Calculated properties

At the SevenNet-l3i5 (machine-learned potential) level, Ta2Ru (space group #123) shows a unit cell volume of 100.8 Å³ and a number of atoms in the cell of 6. According to r2SCAN+rVV10, GdAuTe2 (space group #113) has a unit cell volume (8 atoms) of 229.9 Å³. According to MACE-MPA-0 (machine-learned potential), CsRb3Mn2Sb4 (space group #38) has a unit cell volume of 757.0 Å³ and a number of formula units Z of 2. At the DFT (r2SCAN) level, UPt3 (space group P63/mmc) shows a unit cell volume (8 atoms) of 142.6 Å³. According to DFT (r2SCAN), BaMgAu2Zn2 (space group #164) has a unit cell volume of 135.2 Å³ and a number of atoms in the cell of 6. At the DFT (r2SCAN) level, Ba5Si6 (space group #65) shows a unit cell volume of 652.7 Å³ and a number of formula units Z of 2. According to DFT (r2SCAN), UB (space group C2/m) has a unit cell volume (8 atoms) of 105.4 Å³ and a volume per atom of 13.17 Å³. According to PET-OMat-S (machine-learned potential), β-trisilicon tetranitride has a unit cell volume (14 atoms) of 148.6 Å³ and a volume per atom of 10.62 Å³.